DFT results

BiHgSe2Br [C2/m] by HSE06 -> calculated direct gap E_g^dir 1.23 eV
Tl₂SnF₆ [P3̄m1] by HSE06 -> calculated direct gap E_g^dir 5.82 eV, mass density 6.56 g/cm³